Calculated properties

| formula | method | remark | harmonic c_V at 100 K [J/(g K)] | harmonic c_V at 150 K [J/(g K)] | harmonic c_V at 200 K [J/(g K)] | harmonic c_V at 250 K [J/(g K)] | harmonic c_V at 300 K [J/(g K)] | harmonic c_V at 400 K [J/(g K)] |
|---|---|---|---|---|---|---|---|---|
| BC glass (atomic ratio B:C = 44:56, density 2.977 g/cm³) | r²SCAN+rVV10 | a learned potential made the glass; the glass is under strong stress | 0.101 | 0.262 | 0.457 | 0.659 | 0.851 | 1.18 |